Simulation summary

MgMnCr<sub>4</sub>O<sub>8</sub> (space group F-43m)
functional: r²SCAN+U
average volume per atom: 10.6 Å^3/atom

4H-SiC (space group P6<sub>3</sub>mc), substitutional Sr impurity at the Si site, site at 0 0 0, multiplicity 2, Wyckoff letter a
functional: DD-RSH-CAM
zero-phonon transition energy for electron capture by the q = 0 defect: 1.95 eV
reorganization energy for electron capture by the q = 0 defect: 0.39 eV
average phonon energy for electron capture in charge state 0: 68 meV
S (Huang–Rhys, lower bound) for e⁻ capture at q = 0: 5.6
classical nonradiative multiphonon (NMP) barrier for electron capture in charge state 0: 1.59 eV
emission peak energy for radiative electron capture in charge state 0: 1.57 eV

C<sub>16</sub>H<sub>15</sub>BrCl<sub>3</sub>NO<sub>2</sub> (space group P-1)
functional: r²SCAN+rVV10
electric field gradient V<sub>zz</sub> at N: -5.79 ×10²¹ V/m²
η<sub>Q</sub>(N): 0.36
magnitude of the N quadrupole coupling constant: 2.86 MHz
highest-frequency N NQR line: 2.40 MHz
electric field gradient V<sub>zz</sub> at Br: 72.3 ×10²¹ V/m²
η<sub>Q</sub>(Br): 0.06

UNi<sub>4</sub>Zn (space group F-43m), substitutional Ga impurity at the Zn site, site fraction 1/4
functional: r2SCAN
ΔE<sub>sub</sub>: -0.17 eV

C14H14ClN3O (space group P-1)
functional: r²SCAN+rVV10
electric field gradient V<sub>zz</sub> at O: -12.5 ×10²¹ V/m²
η<sub>Q</sub>(O): 0.77
magnitude of the O quadrupole coupling constant: 7.76 MHz
highest-frequency O NQR line: 2.13 MHz
electric field gradient V<sub>zz</sub> at Cl: 34.8 ×10²¹ V/m²
η<sub>Q</sub>(Cl): 0.09

KCaP<sub>3</sub>O<sub>9</sub> (space group P-6c2), valence-band holes
functional: HSE06 + spin-orbit coupling
thermoelectric power (TEP) at 600 K with doping of 1e+18 per cubic centimetre: 769 uV/K
thermoelectric power (TEP) at 600 K with doping of 1e+19 per cubic centimetre: 571 uV/K
thermoelectric power (TEP) at 600 K with doping of 1e+20 per cubic centimetre: 372 uV/K
thermoelectric power (TEP) at 600 K with doping of 1e+21 per cubic centimetre: 172 uV/K

Li<sub>2</sub>MgCrRe<sub>2</sub>B<sub>6</sub>P<sub>12</sub> (space group Cmc2<sub>1</sub>)
functional: r2SCAN
phonon thermal conductivity κ<sub>ph</sub> in the direction where it is highest, from the Boltzmann equation with r2SCAN at 300 K: 10.39 W/m-K

monolayer α-In2Se3 (tetrahedral In down) on Re(0001)
functional: r²SCAN+rVV10
remark: the sheet didn't stay whole
work per unit area to rigidly separate the interface: 2.74 J/m²
interlayer distance: 2.23 Å
WF of the contact: 5.23 eV
change in E<sub>vac</sub> after adding the 2D layer: 0.0642 eV

KAuBr<sub>2</sub> (space group P6<sub>3</sub>/mmc)
functional: PET-MAD-S 1.6 (machine-learned potential)
remark: without LO-TO splitting
highest optical phonon frequency at Γ: 250 1/cm

Ta<sub>3</sub>Rh<sub>5</sub> (space group Cmmm), ε<sub>biax</sub> = -1.6% in the (001) plane
functional: r2SCAN
lowest ω<sub>opt</sub>(Γ) (< 0 if imaginary): 95.27 1/cm

(100)-oriented SrSb<sub>2</sub> surface (space group P2<sub>1</sub>/m), terminated by Sr over Sb
functional: r²SCAN+rVV10
E<sub>surf</sub>: 0.66 J/m²

W10O29 (space group P2/m)
functional: PBEsol
heat of formation: -2.21 eV/atom
experimental value: formation enthalpy -2.15 eV/atom (monoclinic)

Rb2PdCrS4 (space group Fddd)
functional: HSE06
computed band gap: 1.13 eV

RbK2Cu3As2 (space group R-3m), neutral K vacancy, 32-atom cell
functional: HSE06
computed largest E<sub>g</sub> near the Fermi energy: 1.602 eV
computed gap between the highest occupied and lowest unoccupied levels: 0.000 eV

Li<sub>2</sub>NpSn<sub>3</sub>Se<sub>6</sub> (space group C2/m)
functional: HSE06
computed band gap: 1.04 eV

Na2Au2Se3S (space group Amm2)
functional: PET-OMat-S (machine-learned potential)
heat of formation: -0.48 eV/atom